Computed values

Within r2SCAN+D3(BJ), rock-salt LiCl is found to have a cell volume V of 127.8 Å³ and a number of atoms in the cell of 8. MnIn$_2$Ga$_8$HfF$_{36}$ [C2] was studied in r²SCAN, where its cell volume V equals 1212 Å³, its number of formula units Z equals 2 and its volume per atom equals 12.63 Å³. Within r2SCAN+rVV10, PtSnS$_3$ [Pnma] is found to have a volume of the conventional unit cell (20 atoms) of 413.6 Å³ and a volume per atom of 20.68 Å³. Zr2Rh5Ga [Pbam] was studied in r²SCAN, where its unit cell volume equals 244.0 Å³, its number of atoms in the cell equals 16 and its volume per atom equals 15.25 Å³. Within PBEsol, ordered Sn$_{0.25}$Si$_{0.75}$ [R3m] is found to have a cell volume (hexagonal axes) of 284.2 Å³, a number of atoms in the cell of 12 and a volume per atom of 23.68 Å³. Cu$_3$TaSe$_2$S$_2$ [Cmm2] was studied in r²SCAN, where its volume of the conventional unit cell equals 347.2 Å³ and its number of atoms in the cell equals 16. Within PBEsol, Cd$_4$S$_3$Te [Cm] is found to have a cell volume V of 429.7 Å³ and a number of formula units Z of 2. Within rev-vdW-DF2, rhombohedral graphite (C) (remark: doubtful: the pseudopotential, basis or grid may have caused an error) is found to have a conventional cell volume (hexagonal axes) of 52.21 Å³ and a number of atoms in the cell of 6.